{"compound": "2H-silicon carbide", "space_group": "P63mc", "method": "PBEsol on HSE06 bands with spin–orbit coupling", "hole mobility in the ab plane at 300 K [cm²/(V s)]": 140.9, "hole mobility along the c axis at 300 K [cm²/(V s)]": 119.8, "average hole drift mobility in the plane of strain at 300 K [cm²/(V s)]": 130.3, "hole drift mobility perpendicular to the plane of strain (T = 300 K) [cm²/(V s)]": 140.9, "measured": "SiC (4H): hole mobility = 120 cm²/(V s) (298 K, low field, doping below 1e15 cm-3); SiC (4H, P63mc): hole mobility = 120 cm²/(V s) (in the basal plane, 298 K), hole mobility = 120 cm²/(V s) (along c, 298 K)"}